Calculated properties

## Sr2Pt2O7 (Fd-3m)
r²SCAN results
energy above hull (E_hull): 64 meV per atom
E_coh: 4.67 eV/atom
DOS(EF): 0.22 per eV per atom
bare electronic specific heat coefficient γ: 5.7 mJ/(mol K²)
density: 7.82 g cm⁻³
SOC-corrected formation energy: -1.532 eV/atom

## V7Ir (I4/mmm)
PBEsol+DMFT results
γ: 21.904 mJ/(mol K²)

## Au8In2Ga (Immm)
r²SCAN results
energy above hull (E_hull): 23 meV per atom
E_coh: 3.31 eV/atom
DOS(EF): 0.28 per eV per atom
bare electronic specific heat coefficient γ: 7.2 mJ/(mol K²)
density: 15.2 g cm⁻³
SOC-corrected formation energy: -0.122 eV/atom

## La6RhIr (P-31c)
r²SCAN results
energy above hull (E_hull): 61 meV per atom
E_coh: 4.96 eV/atom
DOS(EF): 1.19 per eV per atom
bare electronic specific heat coefficient γ: 22.32 mJ/(mol K²)
density: 6.61 g cm⁻³
SOC-corrected formation energy: -0.436 eV/atom